Simulation summary

MgYNi2Bi2 (P-3m1)
functional: MS0
volume of the conventional unit cell (Z = 1): 118.8 Å³
volume per atom: 19.79 Å³

LiAs4S6I (P-31m, trigonal)
functional: HSE06+D3
volume of the conventional unit cell (12 atoms): 288.1 Å³
volume per atom: 24.01 Å³

Fe4Zn5 (I4/mmm, tetragonal)
functional: r2SCAN
volume of the conventional unit cell: 230.8 Å³
number of atoms in the cell: 18

SnAs2Se4 (Cmcm, orthorhombic)
functional: r2SCAN
volume of the conventional unit cell: 692.2 Å³
number of formula units Z: 4
volume per atom: 24.72 Å³

KUSe4 (C2/m, monoclinic)
functional: r2SCAN+rVV10
volume of the conventional unit cell: 693.6 Å³
number of formula units Z: 4

Ba8Ca (I4/mmm, tetragonal)
functional: PET-MAD-S 1.6 (machine-learned potential)
volume of the conventional unit cell: 1124 Å³
number of formula units Z: 2

Ge2SiN4 (Pm, monoclinic)
functional: PBEsol
volume of the conventional unit cell: 163.9 Å³
number of formula units Z: 2

KCuCl3 (Pnma, orthorhombic)
functional: r2SCAN+U
volume of the conventional unit cell (20 atoms): 482.0 Å³
volume per atom: 24.10 Å³

SrMgSn2Se4 (Cmmm, orthorhombic)
functional: r2SCAN-L
volume of the conventional unit cell: 422.9 Å³
number of formula units Z: 2

InGa2N3 (P3m1)
functional: r2SCAN
volume of the conventional unit cell (6 atoms): 76.81 Å³

GeZrO4 (P-4m2, tetragonal)
functional: vdW-DF-cx
volume of the conventional unit cell: 64.64 Å³
number of atoms in the cell: 6

Li2MgSnSe4 (Aem2, orthorhombic)
functional: r2SCAN+rVV10
volume of the conventional unit cell (32 atoms): 813.8 Å³

Pt3PdSi4 (Pmc2_1, orthorhombic)
functional: PBE
volume of the conventional unit cell (16 atoms): 244.7 Å³
volume per atom: 15.30 Å³

Lu3RhPt2Sn3 (P-62m)
functional: r2SCAN
volume of the conventional unit cell: 184.0 Å³
number of atoms in the cell: 9
volume per atom: 20.44 Å³

cubic perovskite SrWO3
functional: PET-MAD-S 1.6 (machine-learned potential)
volume of the conventional unit cell (Z = 1): 63.33 Å³

Mg6Cd2Zn4Te9S3 (Pm, monoclinic)
functional: MACE-MPA-0 (machine-learned potential)
volume of the conventional unit cell (Z = 1): 735.5 Å³

ZnCoSe2 (P3m1, trigonal)
functional: r2SCAN
volume of the conventional unit cell (4 atoms): 88.48 Å³

YB2C2 (P4/mbm, tetragonal)
functional: r2SCAN
volume of the conventional unit cell (10 atoms): 101.9 Å³

Sc2InYN4 (P2/m)
functional: r2SCAN
volume of the conventional unit cell (Z = 1): 100.6 Å³

MoVSn2Se8 (P2/m, monoclinic)
functional: rev-vdW-DF2
volume of the conventional unit cell (12 atoms): 279.1 Å³
volume per atom: 23.26 Å³

InGa5S6 (Cm, monoclinic)
functional: r2SCAN
volume of the conventional unit cell: 560.9 Å³
number of formula units Z: 2

TiAlMo12 (P2/m, monoclinic)
functional: PBEsol
volume of the conventional unit cell (Z = 1): 213.4 Å³

RaCu(AsO4)F (P212121)
functional: r2SCAN+U
volume of the conventional unit cell (Z = 4): 461.8 Å³

Li2HgBr4 (Aem2)
functional: r2SCAN
volume of the conventional unit cell: 820.1 Å³
number of atoms in the cell: 28

Hf4CN (I-4m2, tetragonal)
functional: N12
volume of the conventional unit cell: 185.5 Å³
number of atoms in the cell: 12
volume per atom: 15.45 Å³

CoRu2Cu (P4/mmm, tetragonal)
functional: PBEsol
volume of the conventional unit cell (Z = 1): 48.53 Å³

Sn2SiO4 (C2, monoclinic)
functional: r2SCAN+rVV10
volume of the conventional unit cell: 444.1 Å³
number of atoms in the cell: 28
volume per atom: 15.86 Å³

YCuSi2 (Cmcm, orthorhombic)
functional: r2SCAN+rVV10
volume of the conventional unit cell (Z = 4): 266.9 Å³
volume per atom: 16.68 Å³

AgCd2AlS4 (I-42m)
functional: r2SCAN
volume of the conventional unit cell: 372.2 Å³
number of atoms in the cell: 16
volume per atom: 23.26 Å³

BaHSI (P6_3mc, hexagonal)
functional: LDA
volume of the conventional unit cell (8 atoms): 246.6 Å³

Cs2AgSbCl6 double perovskite
functional: r2SCAN
volume of the conventional unit cell: 1228 Å³
number of formula units Z: 4

BaZnO2 (R-3m, rhombohedral)
functional: PBEsol+D3(BJ)
volume of the conventional unit cell (hexagonal axes): 249.2 Å³
number of formula units Z: 3